Simulation summary

With r²SCAN, we obtain for a (3-11) slab of LiZn3InS5 in P1 a surface energy γ of 0.59 J/m2.
With r²SCAN, we obtain for the (100) surface of Sc2W3O12 in Pbcn a surface energy γ of 0.40 J/m2.
With r²SCAN, we obtain for the (331) surface of ZrAuIn in F-43m (remark: may be polar) a surface energy γ of 1.70 J/m2.
Calculations on the (0001) surface of Hf2InN in P63/mmc with r²SCAN yield a surface energy γ of 1.87 J/m2.